With PBEsol+DMFT, we obtain for the (010) surface of NbPtSi (space group Pnma) (9.5 Å film) an electronic heat capacity coefficient γ of 6.885 mJ/(mol K²). Calculations on NiMoH6 (nickel molybdenum hydride) (space group R-3m, No. 166) with PBEsol+DMFT yield an electronic heat capacity coefficient γ of 8.592 mJ/(mol K²).